DFT results

Within PBEsol+DMFT, Li<sub>7</sub>Rh [Fm-3m] is found to have a Sommerfeld constant of 7.680 mJ/(mol K²). Within PBEsol+DMFT, GeV<sub>2</sub>C<sub>2</sub>Sn [I-4m2] is found to have a Sommerfeld constant of 38.292 mJ/(mol K²). Within PBEsol+DMFT, Ni<sub>3</sub>Pd<sub>2</sub> [R-3m] is found to have a Sommerfeld constant of 112.25 mJ/(mol K²). TaMoVO<sub>6</sub> [P-42<sub>1</sub>m] was studied in PBEsol+DMFT, where its Sommerfeld constant equals 8.667 mJ/(mol K²).